r2SCAN+U predicts that CoCdLa2O6 (R-3) has an occupation n_5d per La atom of 1.2, a lanthanum 5d band centre (filled states only, valence band top at zero) of -2.41 eV, an occupation n_4f per La atom of 0.2, a lanthanum 4f band centre (filled states only, valence band top at zero) of -1.61 eV, an occupation n_4d per Cd atom of 9.9 and a cadmium 4d band centre (filled states only, valence band top at zero) of -6.71 eV.